crystal, space group, method, result
monoclinic SbS2, C2/m, r2SCAN+rVV10, unit cell volume (12 atoms) 284.4 Å³
cubic CeSn, Pm-3m, MACE-MPA-0 (machine-learned potential), cell volume 58.19 Å³; number of formula units Z 1
rhombohedral BaSrO2, R-3m, HSE06, cell volume (hexagonal axes) 228.8 Å³; number of formula units Z 3; volume per atom 19.07 Å³
tetragonal MnFeNi4Ga2, P4/mmm, MACE-MPA-0 (machine-learned potential), volume of the conventional unit cell (Z = 1) 96.83 Å³
rhombohedral In2Ga2AlSb5, R3m, PBEsol, cell volume V (hexagonal axes) 932.6 Å³; number of formula units Z 3
La4TeS3, R-3m, LDA, unit cell volume (hexagonal axes) 619.2 Å³; number of atoms in the cell 24; volume per atom 25.80 Å³
trigonal VSiC2, P3m1, PET-OMAD-S (machine-learned potential), cell volume V 86.63 Å³; number of atoms in the cell 8
rhombohedral Y2Sc3In2N7, R3m, PET-OMat-S+D3(BJ) (machine-learned potential), unit cell volume (hexagonal axes) 526.3 Å³; number of formula units Z 3; volume per atom 12.53 Å³
orthorhombic Zr2V2CuAg3Ga8, Fmm2, PBEsol, cell volume 1020 Å³; number of atoms in the cell 64; volume per atom 15.93 Å³
trigonal InBNP, P3m1, PET-OMAD-S+D3(BJ) (machine-learned potential), volume of the conventional unit cell 59.08 Å³; number of atoms in the cell 4
tetragonal Ta8Au, I4/mmm, r2SCAN, unit cell volume (18 atoms) 322.0 Å³; volume per atom 17.89 Å³
ZrIrCoAl, F-43m, r2SCAN, cell volume V 241.6 Å³; number of atoms in the cell 16
trigonal HgSbAs, P3m1, mBEEF, unit-cell volume (3 atoms) 77.49 Å³
hexagonal ordered Zn0.75Hg0.25S, P6_3mc, r2SCAN, volume of the unit cell 336.3 Å³; number of atoms in the cell 16
wurtzite AlN, P6_3mc, HSE06, cell volume (4 atoms) 41.46 Å³; volume per atom 10.37 Å³
orthorhombic MnGeO4, Pnma, r2SCAN+rVV10, conventional cell volume (Z = 4) 228.2 Å³
hexagonal Ba5(PO4)3Cl, P6_3/m, HSE06, conventional cell volume 707.7 Å³; number of atoms in the cell 42
monoclinic Sr2O(SO4), C2/m, r2SCAN, volume of the unit cell 492.8 Å³; number of atoms in the cell 32
BaHfSe3, P63/mmc, PET-OMat-S (machine-learned potential), unit cell volume 289.0 Å³; number of formula units Z 2
Sc3Ga2Al2N7, R-3m, PBEsol, "conventional cell volume (hexagonal axes, 42 atoms) 413.4 Å³; volume per atom 9.844 Å³"
orthorhombic CrMnAsF, Pmmn, r2SCAN+rVV10, volume of the conventional unit cell 257.0 Å³; number of atoms in the cell 16; volume per atom 16.06 Å³
triclinic La3BiN, P-1, r2SCAN+rVV10, volume of the unit cell 273.6 Å³; number of atoms in the cell 10
rhombohedral SmNiO3, R-3, r2SCAN+U, "cell volume (hexagonal axes, Z = 6) 324.3 Å³; volume per atom 10.81 Å³"
monoclinic Hf6C2N5, C2/m, r2SCAN, cell volume 305.0 Å³; number of atoms in the cell 26